DFT results

Zn2Au4AgMg (No. 166) | r2SCAN | mean atoms-in-molecules (AIM) charge on Mg: 1.64 e | mean atoms-in-molecules (AIM) charge on Ag: 0.19 e | mean atoms-in-molecules (AIM) charge on Au: -0.75 e | mean atoms-in-molecules (AIM) charge on Zn: 0.58 e